{"formula": "MgLi2GeTe4", "sg": "I-4", "xc": "DFT-r2SCAN", "unit-cell volume [Å³]": 504.0, "number of formula units Z": 2}
{"formula": "In6CuSb2", "sg": "P-62m", "xc": "DFT-r2SCAN", "unit-cell volume [Å³]": 229.9, "number of formula units Z": 1}
{"formula": "Ga3P2Sb", "sg": "I-4m2", "xc": "DFT-r2SCAN", "unit cell volume [Å³]": 276.6, "number of formula units Z": 2}
{"formula": "Sr6In2O", "sg": "Fm-3m", "xc": "DFT-r2SCAN", "conventional cell volume [Å³]": 1209, "number of atoms in the cell": 36}
{"formula": "NiPt3Si8", "sg": "Pm-3m", "xc": "MACE-MPA-0 (machine-learned potential)", "unit cell volume (Z = 1) [Å³]": 188.6}
{"formula": "Al2GaGeO5N", "sg": "Cm", "xc": "DFT-HSE06", "cell volume (Z = 2) [Å³]": 196.4}
{"formula": "Nb3ZnMg2", "sg": "P4/mmm", "xc": "DFT-r2SCAN", "unit cell volume (6 atoms) [Å³]": 107.6}
{"formula": "BaZrAg2Sb4", "sg": "P4mm", "xc": "DFT-PBEsol", "unit cell volume (8 atoms) [Å³]": 209.2}